Cu$_6$Zn$_2$Sn (space group No. 12) was studied in r2SCAN, where its volume equals 13.2 Å³/atom. Within r2SCAN, NbWC$_2$ (space group No. 25) (+2% axial strain in the [100] direction) is found to have a volume of 11.1 Å³/atom. Ni$_4$Au$_2$CuAgPb$_8$ (space group No. 12) was studied in r2SCAN, where its volume equals 21.2 Å³/atom. Within r2SCAN+rVV10, Ra$_2$MgSb$_2$ (space group No. 72) is found to have a volume of 39.9 Å³/atom.